crystal; symmetry; system; functional; remark; result
chalcopyrite AsGa2P; -; p-type carriers; HSE06 + spin-orbit coupling; -; "highest power factor over relaxation time (with a coefficient of at least 100 microvolt per K, 300 K) 8.3 ×10¹⁰ W/(m K² s); highest power factor over relaxation time (with a coefficient of at least 100 microvolt per K, 600 K) 34 ×10¹⁰ W/(m K² s)"
K3SiTe3; #12; p-type carriers; HSE06 + spin-orbit coupling; -; "highest power factor over relaxation time (300 K) 3.9 ×10¹⁰ W/(m K² s); highest power factor over relaxation time (600 K) 8.1 ×10¹⁰ W/(m K² s); highest power factor over relaxation time (900 K) 10 ×10¹⁰ W/(m K² s)"
Cs2LiScCl6; R-3m; electrons; HSE06 + spin-orbit coupling; The electrons are so heavy that they may hop rather than move in bands, which the calculation assumes; "highest power factor over relaxation time (300 K) 9.8 ×10¹⁰ W/(m K² s); highest power factor over relaxation time (600 K) 10 ×10¹⁰ W/(m K² s); highest power factor over relaxation time (900 K) 9.1 ×10¹⁰ W/(m K² s)"
Au2K2S4Sn; #2; n-type carriers; HSE06 + spin-orbit coupling; -; "highest power factor over relaxation time (300 K) 3.2 ×10¹⁰ W/(m K² s); highest power factor over relaxation time (600 K) 8.8 ×10¹⁰ W/(m K² s); highest power factor over relaxation time (900 K) 14 ×10¹⁰ W/(m K² s)"
double perovskite Ba2InO6Ta; -; p-type carriers; HSE06 + spin-orbit coupling; -; "highest power factor over relaxation time (300 K) 40 ×10¹⁰ W/(m K² s); highest power factor over relaxation time (600 K) 74 ×10¹⁰ W/(m K² s); highest power factor over relaxation time (900 K) 88 ×10¹⁰ W/(m K² s)"
Ag2GeMgSe4; #82; n-type carriers; r2SCAN + spin-orbit coupling; -; "highest power factor over relaxation time (300 K) 2.7 ×10¹⁰ W/(m K² s); highest power factor over relaxation time (600 K) 9.5 ×10¹⁰ W/(m K² s); highest power factor over relaxation time (900 K) 18 ×10¹⁰ W/(m K² s)"
BeCu2GeS4; #121; p-type carriers; r2SCAN + spin-orbit coupling; The undoped crystal's own electrons and holes change the coefficient by 10 μV/K or more up to 10¹⁸ per cm³ at 600 K and up to 10¹⁹ at 900 K, and the second set's often at heavier doping and lower temperature too. Those values, of which some even have their sign reversed, hang on the gap, and on giving electrons and holes the same relaxation time. r2SCAN usually makes a gap too narrow. HSE06 gives these bands a gap of 1.53 eV; "highest power factor over relaxation time (300 K) 9.5 ×10¹⁰ W/(m K² s); highest power factor over relaxation time (600 K) 30 ×10¹⁰ W/(m K² s); highest power factor over relaxation time (900 K) 55 ×10¹⁰ W/(m K² s)"
K2SrCdSb2; Pmc21; electrons; HSE06 + spin-orbit coupling; -; "highest power factor over relaxation time (with a coefficient of at least 100 microvolt per K, 600 K) 4.1 ×10¹⁰ W/(m K² s); highest power factor over relaxation time (with a coefficient of at least 100 microvolt per K, 900 K) 11 ×10¹⁰ W/(m K² s)"
AlGaMgTe4; #82; n-type carriers; r2SCAN + spin-orbit coupling; -; "highest power factor over relaxation time (300 K) 4.5 ×10¹⁰ W/(m K² s); highest power factor over relaxation time (600 K) 14 ×10¹⁰ W/(m K² s); highest power factor over relaxation time (900 K) 22 ×10¹⁰ W/(m K² s)"
beta-AgMgSb; -; p-type carriers; r2SCAN + spin-orbit coupling; The undoped crystal's own electrons and holes change the coefficient by 10 μV/K or more up to 10²¹ per cm³ at 300 K, up to 10²¹ at 600 K and up to 10²¹ at 900 K, and the second set's often at heavier doping and lower temperature too. Those values hang on the overlap, and on giving electrons and holes the same relaxation time. r2SCAN can close a real gap. HSE06 gives these bands no gap; "highest power factor over relaxation time (300 K) 0.85 ×10¹⁰ W/(m K² s); highest power factor over relaxation time (600 K) 4.6 ×10¹⁰ W/(m K² s); highest power factor over relaxation time (900 K) 11 ×10¹⁰ W/(m K² s)"
NbSe2Br2; P-1; electrons; r2SCAN + spin-orbit coupling; The undoped crystal's own electrons and holes change the coefficient by 10 μV/K or more up to 10¹⁸ per cm³ at 900 K, and the second set's often at heavier doping and lower temperature too. Those values hang on the gap, and on giving electrons and holes the same relaxation time. r2SCAN usually makes a gap too narrow. HSE06 gives these bands a gap of 1.84 eV; "highest power factor over relaxation time (300 K) 12 ×10¹⁰ W/(m K² s); highest power factor over relaxation time (600 K) 24 ×10¹⁰ W/(m K² s); highest power factor over relaxation time (900 K) 28 ×10¹⁰ W/(m K² s)"
Ag2Al2SeTe3; #5; p-type carriers; r2SCAN + spin-orbit coupling; -; highest power factor over relaxation time (with a coefficient of at least 100 microvolt per K, 300 K) 5.5 ×10¹⁰ W/(m K² s)
Zn2SiS4; I-42m; holes; HSE06 + spin-orbit coupling; -; "highest power factor over relaxation time (300 K) 20 ×10¹⁰ W/(m K² s); highest power factor over relaxation time (600 K) 42 ×10¹⁰ W/(m K² s); highest power factor over relaxation time (900 K) 51 ×10¹⁰ W/(m K² s)"
Cu3PS4; #31; n-type carriers; r2SCAN + spin-orbit coupling; -; "highest power factor over relaxation time (300 K) 22 ×10¹⁰ W/(m K² s); highest power factor over relaxation time (600 K) 44 ×10¹⁰ W/(m K² s); highest power factor over relaxation time (900 K) 56 ×10¹⁰ W/(m K² s)"
ScNbNi2Sn2; R3m; holes; r2SCAN + spin-orbit coupling; The undoped crystal's own electrons and holes change the coefficient by 10 μV/K or more up to 10¹⁹ per cm³ at 600 K and up to 10²⁰ at 900 K, and the second set's often at heavier doping and lower temperature too. Those values, of which some even have their sign reversed, hang on the gap, and on giving electrons and holes the same relaxation time. HSE06 gives these bands a gap of 0.60 eV; "highest power factor over relaxation time (300 K) 13 ×10¹⁰ W/(m K² s); highest power factor over relaxation time (600 K) 29 ×10¹⁰ W/(m K² s); highest power factor over relaxation time (900 K) 44 ×10¹⁰ W/(m K² s)"
Mg2N4NbSc; #10; p-type carriers; r2SCAN + spin-orbit coupling; The undoped crystal's own electrons and holes change the coefficient by 10 μV/K or more up to 10¹⁸ per cm³ at 600 K and up to 10¹⁹ at 900 K, and the second set's often at heavier doping and lower temperature too. Those values, of which some even have their sign reversed, hang on the gap, and on giving electrons and holes the same relaxation time. r2SCAN usually makes a gap too narrow. HSE06 gives these bands a gap of 1.08 eV; "highest power factor over relaxation time (300 K) 17 ×10¹⁰ W/(m K² s); highest power factor over relaxation time (600 K) 47 ×10¹⁰ W/(m K² s); highest power factor over relaxation time (900 K) 76 ×10¹⁰ W/(m K² s)"